LDA run on chromium oxide bromide (CrOBr) (space group Pmmn, no. 59), neutral Br vacancy, 24-atom supercell, referenced to the pure elements (remark: doubtful: it includes the strain energy of another functional's geometry) finished: formation energy = 2.72 eV
r²SCAN run on SnRhCoTi (space group F-43m, no. 216) finished: largest atomic moment = 1.65 μB, magnetisation = 0.39 T, size of the spin polarisation at Fermi level = 100 %, lead of parallel spins over the best other order = 25 meV per magnetic atom